Computed values

Sr₂CuO₂I₂ (I4/mmm, no. 139), evaluated at temperature T = 300 K by r2SCAN+rVV10 => phonon frequency below which 50% of the heat is carried 46 cm^-1, phonon frequency below which 90% of the heat is carried 183 cm^-1
CuMg₁₄AlO₁₆ (Pmmm, no. 47), evaluated at temperature T = 600 K by r2SCAN meta-GGA => phonon frequency below which 50% of the heat is carried 103 cm^-1, phonon frequency below which 90% of the heat is carried 410 cm^-1
Ba₃Si₂P₄ (C2/c, no. 15), evaluated at temperature T = 300 K by r2SCAN+rVV10 => phonon frequency below which 50% of the heat is carried 33 cm^-1, phonon frequency below which 90% of the heat is carried 107 cm^-1
Nowotny–Juza lithium zinc arsenide, evaluated at temperature T = 300 K by r2SCAN meta-GGA => phonon frequency below which 50% of the heat is carried 69 cm^-1, phonon frequency below which 90% of the heat is carried 122 cm^-1